Simulation summary

[r²SCAN] Zn4CuNi7 (space group P-1): magnetic moment = 1.43 μB per formula unit
[r²SCAN] Hf3Co2Zn3 (space group P-62m): magnetic moment = 0.00 μB per formula unit
[GGA-PBEsol] NiCo5Fe4 (space group Cmmm) (remark: another spin order may be lower): magnetic moment = 19.64 μB per formula unit
[PBE0] Sr2CuO2Br2 (space group I4/mmm) (remark: in its own antiferromagnetic order): magnetic moment = 0.00 μB per formula unit
[optB88-vdW] α-GdC2 (remark: in its own antiferromagnetic order): magnetic moment = 0.00 μB per formula unit
[r²SCAN] RbLiFe2O4 (space group P6322): magnetic moment = 0.00 μB per formula unit
[rev-vdW-DF2] TeCl6 (space group R-3): magnetic moment = 0.00 μB per formula unit
[r²SCAN] BiAuCu2PdMg (space group Cm): magnetic moment = 0.00 μB per formula unit
[GGA-PBEsol] AlCoLa2O6 (space group P4/mmm) (remark: another spin order may be lower): magnetic moment = 1.12 μB per formula unit
[GGA-PBE] CuPdLi (space group Cmmm): magnetic moment = 0.00 μB per formula unit
[r²SCAN] ZrMn6Ga2Sn4 (space group P6/mmm): magnetic moment = 0.00 μB per formula unit
[PBE+U] Co3Eu3Sb4 (space group I-43d) (remark: another spin order may be lower): magnetic moment = 24.0 μB per formula unit
[optPBE-vdW] Pd2Co7 (space group P-31m) (remark: another spin order may be lower): magnetic moment = 12.35 μB per formula unit
[r2SCAN+rVV10] cryolite-type ScNa3Cl6: magnetic moment = 0.00 μB per formula unit
[r2SCANh] HfCdO3 (space group I4/mcm): magnetic moment = 0.00 μB per formula unit
[r²SCAN] GdO2H2Cl (space group P21/m): magnetic moment = 0.00 μB per formula unit
[r²SCAN] Y4C5 (space group Pbam): magnetic moment = 0.00 μB per formula unit
[PBEsol+SOC] FeMn4Ta5 (space group P4/mmm): magnetic moment = 0.63 μB per formula unit
[r²SCAN] RaGe (space group Cmcm): magnetic moment = 0.00 μB per formula unit
[r²SCAN] BiAuLi2 (space group P-3m1): magnetic moment = 0.00 μB per formula unit
[mBEEF] FeBaTeO6 (space group P312): magnetic moment = 2.00 μB per formula unit
[DFT-LDA] Cu2CoI4 (space group I-42m): magnetic moment = 0.00 μB per formula unit
[r²SCAN] CaRe4Si2 (space group P42/mnm): magnetic moment = 0.00 μB per formula unit
[r2SCAN+U+rVV10] CrLiKCl6 (space group C2): magnetic moment = 2.00 μB per formula unit
[r²SCAN] RhLaGe3 (space group I4mm): magnetic moment = 0.00 μB per formula unit
[r²SCAN] Ni5CoFe6 (space group P2/m) (remark: another spin order may be lower): magnetic moment = 21.50 μB per formula unit
[GGA-PBEsol] NiAgFe (space group I4mm) (remark: another spin order may be lower): magnetic moment = 3.27 μB per formula unit
[GGA-PBEsol] OsMn4Ge (space group Cmmm) (remark: doubtful: it relaxed to a cell whose proportions differ from the given one's by over 8%; another spin order may be lower): magnetic moment = 1.16 μB per formula unit
[GGA-PBE] NiMoSiP (space group Pnma): magnetic moment = 0.00 μB per formula unit
[r²SCAN] vacancy-ordered double perovskite PdK2Cl6: magnetic moment = 0.00 μB per formula unit
[r2SCAN+rVV10] Pb3Rh2 (space group P-3m1): magnetic moment = 0.00 μB per formula unit
[GGA-PBE] TiLa3O6 (space group Pm) (remark: another spin order may be lower): magnetic moment = 1.0 μB per formula unit